First-principles data

## HfSiO4 glass, point defect Mn_Si, average over sites, Fermi level at the valence band maximum, chemical potentials set to δ-phase manganese and elemental silicon
DFT-r2SCAN results
remark: the same calculation in HSE06 failed its lab check; a learned potential made the glass
formation energy (charge +1): 3.61 eV
formation energy (charge 0): 4.45 eV
formation energy (charge -1): 6.23 eV
formation energy (charge -2): 9.22 eV